TaFeNiAl [F-43m] by r2SCAN meta-GGA -> volume of the unit cell 210.6 Å³, number of atoms in the cell 16
KHg2FeCl8 [P-1, No. 2] by r2SCAN+U+rVV10 -> volume of the unit cell (Z = 1) 314.4 Å³
Sr4ZrO6 [R-3c, No. 167] by r2SCAN meta-GGA -> volume of the unit cell (hexagonal axes) 1040 Å³, number of atoms in the cell 66
Li2MgSc4Si8O24 [C2/m, No. 12] by DFT (PBEsol) -> volume of the unit cell 921.2 Å³, number of atoms in the cell 78, volume per atom 11.81 Å³
CaCoPH [R-3m, No. 166] by r2SCAN meta-GGA -> volume of the unit cell (hexagonal axes) 344.4 Å³, number of formula units Z 6
Ca2WH6 [R-3m, No. 166] by r2SCAN meta-GGA -> volume of the unit cell (hexagonal axes, 27 atoms) 308.6 Å³
Ag2Hg2AsI2Br [P-4m2, No. 115] by r2SCAN meta-GGA -> volume of the unit cell 269.3 Å³, number of formula units Z 1, volume per atom 33.66 Å³
CdGaSbS [R3m] by DFT (PBEsol) (remark: doubtful: it relaxed to a cell whose proportions differ from the given one's by over 8%) -> volume of the unit cell (hexagonal axes, 12 atoms) 319.5 Å³, volume per atom 26.63 Å³
ZrP12 [Fm-3m] by TM -> volume of the unit cell 952.3 Å³, number of formula units Z 4, volume per atom 18.31 Å³
TiSn3S3Se5 [P3m1, No. 156] by r2SCAN+D3(BJ) -> volume of the unit cell (12 atoms) 289.0 Å³
CuScW2O8 [P2, No. 3] by SevenNet-0 (machine-learned potential) -> volume of the unit cell (Z = 1) 143.2 Å³
Mn8FeNi3As4 [P-43m] by DFT (PBEsol) -> volume of the unit cell (Z = 1) 184.3 Å³
Y8C5 [C2/m, No. 12] by r2SCAN meta-GGA -> volume of the unit cell 543.7 Å³, number of formula units Z 2
Cd2ZnTe3 [P3m1, No. 156] by r2SCAN meta-GGA -> volume of the unit cell 196.5 Å³, number of formula units Z 1
CdZnTe2 [P3m1] by r2SCAN meta-GGA -> volume of the unit cell (4 atoms) 127.6 Å³
ZrBr [C2/m, No. 12] by DFT (PBE) -> volume of the unit cell (Z = 20) 1017 Å³
YZnGa2 [P4/mmm, No. 123] by HSE06 hybrid DFT -> volume of the unit cell 76.17 Å³, number of atoms in the cell 4
Al4SbAs3 [P-43m] by PET-OMAD-S (machine-learned potential) -> volume of the unit cell 195.1 Å³, number of atoms in the cell 8
Al5P2As2Sb [R3m, No. 160] by DFT-LDA -> volume of the unit cell (hexagonal axes) 679.8 Å³, number of formula units Z 3, volume per atom 22.66 Å³
Ca4N2BrI [R-3m] by SCAN -> volume of the unit cell (hexagonal axes) 516.3 Å³, number of atoms in the cell 24
TiPdGe [P-62m] by rev-vdW-DF2 -> volume of the unit cell (9 atoms) 142.2 Å³, volume per atom 15.79 Å³
InWO4Cl [C2/m, No. 12] by r2SCAN meta-GGA -> volume of the unit cell 540.7 Å³, number of formula units Z 4
Ni3GaVSe8 [R3m, No. 160] by PET-OMat-S (machine-learned potential) -> volume of the unit cell (hexagonal axes, 39 atoms) 781.9 Å³
β-PbO2 [P42/mnm] by DFT (PBE) -> volume of the unit cell (Z = 2) 89.07 Å³